DFT results

formula & space group & theory & remark & result \\
\hline
C30H44S4 & P-1 & r2SCAN+rVV10 & - & volume of the conventional unit cell 675.5 Å³; number of atoms in the cell 78 \\
LiZnP & F-43m & PBEsol & - & volume of the unit cell 182.7 Å³; number of atoms in the cell 12 \\
rubidium potassium magnesium antimonide RbKMg2Sb2 & P4mm & r²SCAN & - & volume of the unit cell 199.0 Å³; number of atoms in the cell 6 \\
manganese nitride Mn8N & Fm-3m & vdW-DF-cx & doubtful & volume of the conventional unit cell 365.7 Å³; number of atoms in the cell 36 \\
zinc gallium oxide Zn4Ga2O7 & P63/mmc & SevenNet-l3i5 (machine-learned potential) & - & unit-cell volume 304.2 Å³; number of formula units Z 2; volume per atom 11.70 Å³ \\
zirconium tantalum indium carbide Zr3TaIn2C2 & P3m1 & SevenNet-l3i5 (machine-learned potential) & - & cell volume V 143.2 Å³; number of formula units Z 1 \\
palladium copper antimonide PdCuSb2 & P-3m1 & PBEsol & - & unit cell volume 78.46 Å³; number of atoms in the cell 4; volume per atom 19.62 Å³ \\
PdAuSn8 intermetallic & C222 & PET-OMAD-S (machine-learned potential) & - & cell volume (Z = 2) 482.6 Å³; volume per atom 24.13 Å³ \\
cubic GeTe & - & PBE & - & unit cell volume 217.7 Å³; number of formula units Z 4 \\
InAl3P3Sb & Pmm2 & PET-MAD-S 1.6 (machine-learned potential) & - & cell volume 190.7 Å³; number of formula units Z 1; volume per atom 23.84 Å³ \\
NaLi2CuTiSe4 & P-42m & PBE & - & cell volume V (9 atoms) 227.5 Å³ \\
CuNi2Mn3(PO4)6 & P1 & r2SCAN+U & - & cell volume (Z = 1) 409.7 Å³; volume per atom 11.38 Å³ \\
Rb2OsBr4Cl2 & C2/m & r2SCAN+rVV10 & - & conventional cell volume 535.1 Å³; number of formula units Z 2 \\
CoNi3Ge2Si2 & Pm & r²SCAN & - & conventional cell volume 99.65 Å³; number of atoms in the cell 8 \\
HfZnGa2 intermetallic & P4/mmm & PBEsol & - & unit cell volume 64.20 Å³; number of formula units Z 1; volume per atom 16.05 Å³ \\
Ca2Zr3C2O3 & R-3m & r²SCAN & - & volume of the unit cell (hexagonal axes, Z = 3) 394.5 Å³ \\